First-principles data

Fdd2 Ag<sub>2</sub>O<sub>3</sub>(010) with a Pm-3m ZrRu(110) overlayer | r²SCAN+rVV10 with HSE06 band edges (remark: this method failed a lab check: a barrier's change between two metals on one substrate) | φ<sub>Bn</sub>: 0.25 eV | φ<sub>Bp</sub>: 1.45 eV
Cmcm BaPdS<sub>2</sub>(110) with a Fm-3m DyH<sub>2</sub>(111) overlayer | r²SCAN+rVV10 with HSE06 band edges (remark: this method failed a lab check: a barrier's change between two metals on one substrate; 4f levels left out) | φ<sub>Bn</sub>: -0.06 eV | φ<sub>Bp</sub>: 1.26 eV
P-43m Cu<sub>3</sub>TaSe<sub>4</sub>(110) with a Pnma SrRuO<sub>3</sub>(100) overlayer | r²SCAN+rVV10 with HSE06 band edges (remark: this method failed a lab check: a barrier's change between two metals on one substrate) | φ<sub>Bn</sub>: 1.81 eV | φ<sub>Bp</sub>: 0.59 eV
La<sub>2</sub>O<sub>3</sub>(0001) with a Cu<sub>3</sub>Au(111) overlayer | r²SCAN+rVV10 with HSE06 band edges | φ<sub>Bn</sub>: 2.45 eV